Computed values

[HSE06+SOC] SiP2Se6 (R3), holes: Seebeck coefficient α for a doping density of 1e+18/cm³ at room temperature = 709 μV/K, Seebeck coefficient α for a doping density of 1e+19/cm³ at room temperature = 510 μV/K, Seebeck coefficient α for a doping density of 1e+20/cm³ at room temperature = 315 μV/K, Seebeck coefficient α for a doping density of 1e+21/cm³ at room temperature = 130 μV/K
[DFT-r2SCAN] Eu3Ga4Ge6 (C2/m): modulus of elasticity in shear = 43.1 GPa, Young modulus = 104 GPa, Poisson's ratio (μ) = 0.21, crystallographic density D_x = 6.85 g/cm3, bulk modulus (K) = 60.1 GPa, A^U = 0.26
[DFT-r2SCAN] PdAg4Au4 (I4/mmm): bulk modulus K = 132 GPa
[DFT-r2SCAN] K2BaYF8 (I-4m2): occupation n_3p per K atom = 6.0, barycentre of the filled part of the K 3p band referenced to the Fermi energy = -9.11 eV, occupation n_5p per Ba atom = 5.9, barycentre of the filled part of the Ba 5p band referenced to the Fermi energy = -8.28 eV, occupation n_4d per Y atom = 0.9, barycentre of the filled part of the Y 4d band referenced to the Fermi energy = -1.88 eV
[DFT-r2SCAN] ZnInF5 (C2/c): mean force-constant self-term for Zn = 190 N/m, mean force-constant self-term for In = 310 N/m, mean force-constant self-term for F = 119 N/m
[r²SCAN+rVV10] C8H6N2O4 (C2221): EFG V_zz (N) = -9.45 ×10²¹ V/m², η_Q(N) = 0.85, magnitude of e²qQ/h at the N site = 4.67 MHz, highest nuclear quadrupole resonance frequency of nitrogen = 4.50 MHz
[r²SCAN+rVV10] Ca4PtBiO (I4mm): (ρλ)_max (worst transport axis) = 130 ×10⁻¹⁶ Ω m²
[r²SCAN+rVV10] C32H22CuN8O4S4 (P1): EFG V_zz (Cu) = 3.86 ×10²¹ V/m², η_Q(Cu) = 0.40, magnitude of e²qQ/h at the Cu site = 20.5 MHz, highest nuclear quadrupole resonance frequency of copper = 10.5 MHz
[DFT-r2SCAN] ScMn6Si6 (P6/mmm): occupation n_3d per Sc atom = 2.0, barycentre of the filled part of the Sc 3d band referenced to the Fermi energy = -2.34 eV, occupation n_3d per Mn atom = 5.9, barycentre of the filled part of the Mn 3d band referenced to the Fermi energy = -2.04 eV, occupation n_3p per Si atom = 3.0, barycentre of the filled part of the Si 3p band referenced to the Fermi energy = -3.70 eV
[DFT-r2SCAN] HfNi9Al2 (P4/mmm): total spin magnetic moment with spin-orbit coupling = 1.36 μB per formula unit
[r²SCAN+rVV10] Ba2CaYSe4 (P2/m): ε_2^inter(0.5 eV) = 0.18, ε_2^inter(0.75 eV) = 1.8, ε_2^inter(1 eV) = 0.62, ε_2^inter(1.25 eV) = 0.34, ε_2^inter(1.5 eV) = 0.25, ε_2^inter(2 eV) = 0.23
[r²SCAN+rVV10] LaYSbTe (R3m): EFG V_zz (La) = 0.57 ×10²¹ V/m², η_Q(La) = 0.00, magnitude of e²qQ/h at the La site = 2.82 MHz, highest nuclear quadrupole resonance frequency of lanthanum = 0.604 MHz, EFG V_zz (Y) = 0.14 ×10²¹ V/m², η_Q(Y) = 0.00
[r²SCAN+rVV10] Li2PbCeBr8 (P-1): average QTAIM atomic volume of Li = 4.0 Å³, average QTAIM atomic volume of Pb = 25.3 Å³, average QTAIM atomic volume of Ce = 18.8 Å³, average QTAIM atomic volume of Br = 40.5 Å³
[DFT-r2SCAN] VNi6Ge (P4/mmm): modulus of elasticity in shear = 99.5 GPa, Young modulus = 260 GPa, Poisson's ratio (μ) = 0.31, crystallographic density D_x = 9.02 g/cm3, bulk modulus (K) = 224 GPa, A^U = 0.54
[r²SCAN+rVV10 with HSE06 band edges] HfNCl/TeO2 heterobilayer (remark: this method failed a lab check: barrier for holes): barrier height for holes going from the bottom layer to the top layer = 0.865 eV
[DFT-r2SCAN] ScInAlN3 (P3m1), +2% biaxial strain in the (0001) plane, other dimensions held: average nearest-neighbor distance ⟨d_NN⟩ = 2.208 Å, smallest first-neighbour distance of indium = 2.302 Å, maximum first-shell In–neighbour separation r_max = 2.341 Å